{"compound": "Br3 Mn1 Na1", "space_group": "R-3", "method": "r2SCAN+U+rVV10", "distance to the convex hull [meV/atom]": 23, "mass density [g/cc]": 3.89}
{"compound": "Cl3 O10 Te2 Y5", "space_group": "C2/m", "method": "r2SCAN", "distance to the convex hull [meV/atom]": 0.0, "cohesive energy per atom [eV per atom]": 5.78, "mass density [g/cc]": 4.79, "DFT+SOC formation energy [eV per atom]": -2.905}
{"compound": "Co1 K5 O2 Po1", "space_group": "P4/mmm", "method": "r2SCAN+rVV10", "distance to the convex hull [meV/atom]": 0.0, "cohesive energy per atom [eV per atom]": 3.19, "mass density [g/cc]": 3.18, "DFT+SOC formation energy [eV per atom]": -1.189}
{"compound": "O2 Se1 Tl6", "space_group": "P31m", "method": "r2SCAN+rVV10", "distance to the convex hull [meV/atom]": 38, "cohesive energy per atom [eV per atom]": 3.06, "mass density [g/cc]": 9.64, "DFT+SOC formation energy [eV per atom]": -0.484}